With r²SCAN+U, we obtain for nickel vanadium oxide (NiVO4) (Cmcm) a formation energy of -1.69 eV per atom. Calculations on the Ag-Mo compound AgMo (P4/nmm) with DFT (PBEsol) yield a formation energy of 0.41 eV per atom. With DFT (PBE), we obtain for Na5LiO3 (Cm) a formation energy of -1.27 eV per atom. With r2SCAN meta-GGA, we obtain for barium lutetium niobium oxide (Ba2LuNbO6) (Fm-3m) a formation energy of -3.41 eV per atom. Calculations on BAl2P2As (P3m1) with DFT (PBEsol) yield a formation energy of -0.27 eV per atom. Calculations on RbBaHfTaO6 (P4/nmm) with r2SCAN meta-GGA yield a formation energy of -3.28 eV per atom. Calculations on LiMnAsO4 (I-4) with DFT (PBEsol) (remark: doubtful: it includes the strain energy of another functional's geometry) yield a formation energy of -1.49 eV per atom. With vdW-DF3-opt2, we obtain for strontium silver chloride (SrAgCl) (P4/nmm) a formation energy of -1.38 eV per atom.